Q: What does DFT (r2SCAN) give for an As-for-S substitution (next to 4 Ag and 2 Y) in monoclinic AgCaS₃Y in C2/m (1 in 18)?
A: The energy of substitution is 2.07 eV.

Q: What does DFT (r2SCAN) give for a Se-for-O substitution in zircon-type scandium orthovanadate (1 in 24)?
A: The energy of substitution is 4.98 eV.

Q: What does DFT-LDA give for a Bi-for-Pb substitution (7-fold site) in monoclinic O₉Pb₃TiZr₂ in Cm (1 in 9) (remark: doubtful: it includes the strain energy of another functional's geometry)?
A: The energy of substitution is 1.88 eV.

Q: What does PET-OMat-S (machine-learned potential) give for an As-for-Te substitution in tetragonal CdHgMg₂Te₄ in I4̄ (1 in 16)?
A: The energy of substitution is 1.15 eV.